hexagonal Rh₂Nb₂B₃ [P6₃/mmc, No. 194] by DFT-r2SCAN -> crystallographic density Dx 8.75 g/cm3, energy above the lowest-energy combination of other phases 85 meV/atom, atomization energy per atom 6.65 eV atom⁻¹, D(EF) 0.72 per eV per atom
Al2TeS5 [P1] by r²SCAN+rVV10 -> crystallographic density Dx 2.92 g/cm3, energy above the lowest-energy combination of other phases 55 meV/atom, atomization energy per atom 3.90 eV atom⁻¹
orthorhombic NbB [Fmmm, No. 69], no spin by DFT-r2SCAN -> crystallographic density Dx 7.32 g/cm3, atomization energy per atom 6.99 eV atom⁻¹, D(EF) 0.288 per eV per atom; vs experimental value: NbB (δ, orthorhombic, Cmcm): density 7.57 g/cm³ (theoretical density)
WFe5Si [Amm2] by DFT-r2SCAN -> crystallographic density Dx 9.62 g/cm3, atomization energy per atom 5.15 eV atom⁻¹, D(EF) 0.617 per eV per atom
cubic Sr₃B₂N₄ [Pm3̄m, No. 221] by DFT-r2SCAN -> crystallographic density Dx 3.81 g/cm3, energy above the lowest-energy combination of other phases 7 meV/atom, atomization energy per atom 5.38 eV atom⁻¹; vs experimental value: Sr3B2N4 (α, cubic, Im-3m): density 3.8 g/cm³ (calculated from X-ray cell)
orthorhombic Al₃Mn₄Nb₂C₃ [Cmcm, No. 63] by DFT-r2SCAN -> crystallographic density Dx 6.03 g/cm3, energy above the lowest-energy combination of other phases 53 meV/atom, atomization energy per atom 5.29 eV atom⁻¹, D(EF) 0.37 per eV per atom
Pd [Fm-3m], +2.4% uniaxial strain along [110] by DFT-r2SCAN -> crystallographic density Dx 11.79 g/cm3, nearest-neighbor distance averaged over all atoms 2.754 Å, shortest Pd nearest-neighbour distance 2.754 Å, maximum distance from Pd to its first-shell neighbors 2.830 Å, average transverse strain -0.945 %; vs experimental value: unstrained Pd (cubic, Fm-3m): density 12.02 g/cm³ (293 K)
amorphous Li-doped SiO₂ (12 cation % Li) by r²SCAN+rVV10 (remark: a learned potential made the glass) -> dens. 2.272 g/cm3, elastic modulus 67.969 GPa, mean cationic coordination number ⟨CN⟩ 3.920, average bond distance 1.662 Å, formation energy -2.931 eV atom⁻¹
monoclinic NbCu₃O₄ [P2/c, No. 13] by DFT-r2SCAN -> crystallographic density Dx 5.66 g/cm3, energy above the lowest-energy combination of other phases 119 meV/atom, atomization energy per atom 5.12 eV atom⁻¹
tetragonal GaNb₃ [P4₂/n, No. 86] by DFT-PBEsol -> crystallographic density Dx 8.43 g/cm3, energy above the lowest-energy combination of other phases 93 meV/atom, D(EF) 0.90 per eV per atom
tetragonal GeP [P4₂/m, No. 84] by DFT-r2SCAN -> crystallographic density Dx 3.71 g/cm3, energy above the lowest-energy combination of other phases 62 meV/atom, atomization energy per atom 3.60 eV atom⁻¹; vs experimental value: GeP (tetragonal high-pressure phase (distorted NaCl), quenched, I4mm): density 4.9 g/cm³ (X-ray density)
rhombohedral InTi₂N [R3̄m, No. 166] by DFT-r2SCAN -> crystallographic density Dx 6.50 g/cm3, energy above the lowest-energy combination of other phases 37 meV/atom, atomization energy per atom 5.31 eV atom⁻¹, D(EF) 0.60 per eV per atom; vs experimental value: InTi2N (hexagonal, P63/mmc): density 6.54 g/cm³ (X-ray density)
BaTiO3 [P21/m] by DFT-r2SCAN -> crystallographic density Dx 4.353 g/cm3, nearest-neighbor distance averaged over all atoms 1.980 Å, unit cell dimension b 4.037 Å, unit cell dimension c 7.750 Å, angle β between the conventional lattice vectors a and c 112.8 degrees, ⟨dNN⟩ (Ba site, 5-fold coordination) 2.659 Å; vs experimental value: BaTiO3 (P4mm): density 6.04 g/cm³
cubic IrOs₇Ti₄Si₄ [P4̄3m, No. 215] by DFT-r2SCAN -> crystallographic density Dx 14.01 g/cm3, energy above the lowest-energy combination of other phases 51 meV/atom, atomization energy per atom 7.02 eV atom⁻¹, D(EF) 0.33 per eV per atom
rhombohedral ordered Cd₀.₈Zn₀.₂Se [R3m, No. 160] by DFT-r2SCAN -> crystallographic density Dx 5.48 g/cm3, energy above the lowest-energy combination of other phases 18 meV/atom, atomization energy per atom 2.60 eV atom⁻¹
amorphous indium-arsenic-tellurium (20 at.% In, 8 at.% As and 72 at.% Te) by r²SCAN+rVV10 (remark: a learned potential made the glass) -> mass density ρm 5.72 g/cm3
tetragonal In₄CsCl₅ [I4/m, No. 87] by DFT-r2SCAN -> crystallographic density Dx 3.628 g/cm3, nearest-neighbor distance averaged over all atoms 2.996 Å, cell length a 10.37 Å, unit cell dimension c 6.552 Å, ⟨dNN⟩ (Cl site, 6-fold coordination) 3.287 Å
LaSnS [P4/nmm] by r²SCAN+rVV10 -> crystallographic density Dx 6.05 g/cm3, energy above the lowest-energy combination of other phases 18 meV/atom, atomization energy per atom 5.26 eV atom⁻¹, D(EF) 0.47 per eV per atom
Y2TiN2 [Pnma] by DFT-r2SCAN -> crystallographic density Dx 5.36 g/cm3, energy above the lowest-energy combination of other phases 85 meV/atom, atomization energy per atom 6.03 eV atom⁻¹, D(EF) 0.43 per eV per atom
hexagonal Ti₄CP₃ [P6₃/mmc, No. 194] by DFT-PBEsol -> crystallographic density Dx 4.51 g/cm3, energy above the lowest-energy combination of other phases 69 meV/atom, D(EF) 0.88 per eV per atom
Zr3O7 [P21/c] by r²SCAN+rVV10 -> crystallographic density Dx 5.35 g/cm3, energy above the lowest-energy combination of other phases 67 meV/atom, atomization energy per atom 7.15 eV atom⁻¹
amorphous Si66Ca34 oxynitride with 19% N by r²SCAN+rVV10 (remark: a learned potential made the glass) -> mass density ρm 2.80 g/cm3
monoclinic VMn₅O₈ [C2/m, No. 12] by r²SCAN+U -> crystallographic density Dx 4.65 g/cm3
amorphous Al₂₁.₆Hf₁₈.₄O₄₁.₄N₁₈.₆ by r²SCAN+rVV10 (remark: a learned potential made the glass) -> mass density ρm 6.67 g/cm3
amorphous Fe56Ni20Nb16Co8 by DFT-r2SCAN (remark: a learned potential made the glass; some cells are partly ordered) -> mass density ρm 8.24 g/cm3
rhombohedral PdSi₆ [R3̄m, No. 166] by DFT-r2SCAN -> crystallographic density Dx 3.37 g/cm3, energy above the lowest-energy combination of other phases 46 meV/atom, atomization energy per atom 4.69 eV atom⁻¹, D(EF) 0.11 per eV per atom
trigonal TiZrHfSe₆ [P312, No. 149] by HSE06+D3 -> crystallographic density Dx 5.942 g/cm3, nearest-neighbor distance averaged over all atoms 2.588 Å, cell length a 6.382 Å, unit cell dimension c 6.271 Å, mean Hf–neighbor distance (6 nearest neighbors) 2.649 Å, mean Zr–neighbor distance (6 nearest neighbors) 2.670 Å
RbSi3As3 [Pmn21] by r²SCAN+rVV10 -> crystallographic density Dx 3.59 g/cm3, energy above the lowest-energy combination of other phases 26 meV/atom, atomization energy per atom 3.80 eV atom⁻¹
HgCd3Se3Te [P3m1] by DFT-r2SCAN -> crystallographic density Dx 6.140 g/cm3, nearest-neighbor distance averaged over all atoms 2.686 Å, cell length a 4.420 Å, unit cell dimension c 14.42 Å, ⟨dNN⟩ (Cd site, 4-fold coordination) 2.691 Å
orthorhombic V₃HfO₈ [Pca2₁, No. 29] by r²SCAN+U -> crystallographic density Dx 6.23 g/cm3, energy above the lowest-energy combination of other phases 16 meV/atom
triclinic Sn₃AlInN₄ [P1, No. 1] by r²SCAN+rVV10 -> crystallographic density Dx 6.51 g/cm3, energy above the lowest-energy combination of other phases 72 meV/atom, atomization energy per atom 4.34 eV atom⁻¹, D(EF) 0.12 per eV per atom
Hg2SnGeAs4 [I-4] by r²SCAN+rVV10 -> crystallographic density Dx 6.98 g/cm3, energy above the lowest-energy combination of other phases 38 meV/atom, atomization energy per atom 2.67 eV atom⁻¹, D(EF) 0.00 per eV per atom